DFT results

formula	functional	remark	valence offset (film less substrate) [eV]	conduction offset (film less substrate) [eV]
cubic SrTiO₃ (100)/tetragonal Cu₂S (101) interface	r²SCAN+rVV10 with HSE06 band edges	-	-0.932	1.09
tetragonal AlInAs₂ (112) [zincblende (110)]/tetragonal CdSnAs₂ (110) interface, lattice match 3	r²SCAN+rVV10 with HSE06 band edges	not checked against measurements	-0.31	0.89
ferroelectric orthorhombic HfO₂ (110)/monoclinic HfS₃ (001) interface	r²SCAN+rVV10 with HSE06 band edges	-	-0.02	4.08
tetragonal BaCu₂O₂ (112)/tetragonal Tb₂O₂Te (101) interface	r²SCAN+rVV10 with HSE06 band edges	4f levels left out	-1.01	-0.19
trigonal La₂O₃ (0001)/trigonal SrZn₂P₂ (0001) interface	r²SCAN+rVV10 with HSE06 band edges	-	-2.84	0.985
rhombohedral TlBiTe₂ (10-14)/tetragonal HgCdTe₂ (100) [zincblende (110)] interface, lattice match 3	r²SCAN+rVV10 with HSE06 band edges	-	0.0266	-0.209
Pnma SnS(100) on Pm-3m CsPbBr3(110)	r²SCAN+rVV10 with HSE06 band edges	-	0.387	0.594
tetragonal Cu₂ZnGeS₄ (110)/rhombohedral RbDyO₂ (10-14) interface	r²SCAN+rVV10 with HSE06 band edges	4f levels left out	0.74	-2.63
orthorhombic BaBr₂ (001)/rhombohedral Al₂O₃ (0001) interface	r²SCAN+rVV10 with HSE06 band edges	-	0.333	-2.67
cubic SrF₂ (110)/cubic CsF (100) interface, lattice match 2	r²SCAN+rVV10 with HSE06 band edges	-	-1.02	0.709
C2/m MgV2O6(001) on F-43m SiGe(110)	r²SCAN+rVV10 with HSE06 band edges	-	-3.26	-0.28
orthorhombic Ag₂SO₄ (011)/rhombohedral NaYS₂ (10-14) interface	r²SCAN+rVV10 with HSE06 band edges	-	-0.430	-0.449